Computed values

crystal	space group	method	result
In2FeLa6	I4/mmm	r2SCAN	total spin moment per formula unit 0.00 μB
Ba2CuO(PO4)	Pbcm	r2SCAN	magnetic moment 0.00 μB per formula unit